Simulation summary

* Na4Al3Ge3O12I sodalite, at a temperature of 600 K: r²SCAN cubic forces at classical thermal displacements percent of harmonic 23, four phonon percent of heat carrying phonons scattering 28, tunnelling percent of conductivity 38
* LaPS4 (I41/acd, No. 142), at a temperature of 600 K: r2SCAN+rVV10 cubic forces at classical thermal displacements percent of harmonic 23, four phonon percent of heat carrying phonons scattering 12, tunnelling percent of conductivity 21
* SrCa3F8 (Pm-3m, No. 221), at a temperature of 300 K: r²SCAN cubic forces at classical thermal displacements percent of harmonic 20, four phonon percent of heat carrying phonons scattering 10, tunnelling percent of conductivity 11
* thallic phosphate (Cmcm, No. 63), at a temperature of 600 K: r²SCAN cubic forces at classical thermal displacements percent of harmonic 19, four phonon percent of heat carrying phonons scattering 31, tunnelling percent of conductivity 23
* KMgBO3 (P213, No. 198), at a temperature of 600 K: r²SCAN cubic forces at classical thermal displacements percent of harmonic 20, four phonon percent of heat carrying phonons scattering 18, tunnelling percent of conductivity 38
* Gd5Lu3O12 (I212121, No. 24), at a temperature of 600 K: r²SCAN cubic forces at classical thermal displacements percent of harmonic 21, four phonon percent of heat carrying phonons scattering 5, tunnelling percent of conductivity 17
* La3BeInS7 (P63), at 600 K: r²SCAN cubic forces at classical thermal displacements percent of harmonic 26, four phonon percent of heat carrying phonons scattering 9, tunnelling percent of conductivity 29
* ZrOSe (P213), at 600 K: r²SCAN cubic forces at classical thermal displacements percent of harmonic 19, four phonon percent of heat carrying phonons scattering 5, tunnelling percent of conductivity 5
* Mg3HgO4 (Pmn21, No. 31), at a temperature of 300 K: r²SCAN cubic forces at classical thermal displacements percent of harmonic 21, four phonon percent of heat carrying phonons scattering 15, tunnelling percent of conductivity 3
* FeVAsO6 (P42nm, No. 102), at a temperature of 600 K: r2SCAN+U cubic forces at classical thermal displacements percent of harmonic 18, four phonon percent of heat carrying phonons scattering 9, tunnelling percent of conductivity 17
* LaHBr2 (P63/mmc, No. 194), at a temperature of 300 K: r2SCAN+rVV10 cubic forces at classical thermal displacements percent of harmonic 21, four phonon percent of heat carrying phonons scattering 10, tunnelling percent of conductivity 1
* LiRaYS3 (Cmcm, No. 63), at a temperature of 600 K: r²SCAN cubic forces at classical thermal displacements percent of harmonic 26, four phonon percent of heat carrying phonons scattering 17, tunnelling percent of conductivity 12